Simulation summary

Na4FeO5 (P-1) | r2SCAN+U | unit-cell volume (Z = 2): 230.0 Å³
Sr4Cu3Sb4S12 (P1, triclinic) | r2SCAN+rVV10 | unit-cell volume: 520.0 Å³ | number of formula units Z: 1
Pb2CdSnSe4 (R-3m) | PET-OMat-S (machine-learned potential) | unit-cell volume (hexagonal axes): 667.3 Å³ | number of formula units Z: 3 | volume per atom: 27.80 Å³
Ni3Al4 (Cm, monoclinic) | DFT-PBE | unit-cell volume: 185.8 Å³ | number of atoms in the cell: 14 | volume per atom: 13.27 Å³
ordered Cd0.2Zn0.8S0.2Se0.8 (Imm2, orthorhombic) | revPBE+D3(BJ) | unit-cell volume (20 atoms): 456.8 Å³ | volume per atom: 22.84 Å³
CuHgInTe3 (Cm, monoclinic) | DFT-PBEsol | unit-cell volume: 373.5 Å³ | number of formula units Z: 2
WC-type NbN | CHGNet 0.3.0 (machine-learned potential) | unit-cell volume (Z = 1): 22.23 Å³
Ru3Cu (Pmm2, orthorhombic) | PET-OMat-S (machine-learned potential) | unit-cell volume (4 atoms): 53.68 Å³ | volume per atom: 13.42 Å³
CdAlBiS (R3m) | DFT-r2SCAN | unit-cell volume (hexagonal axes): 343.8 Å³ | number of atoms in the cell: 12
Ba2Pt3Ga (Pmm2) | BEEF-vdW | unit-cell volume: 163.2 Å³ | number of atoms in the cell: 6
Ti3FeRh2 (P4/mmm, tetragonal) | PET-OMat-S (machine-learned potential) | unit-cell volume: 85.78 Å³ | number of atoms in the cell: 6
orthorhombic BeSiN2 (Pna2_1, orthorhombic) | r2SCAN+rVV10 | unit-cell volume (Z = 4): 132.8 Å³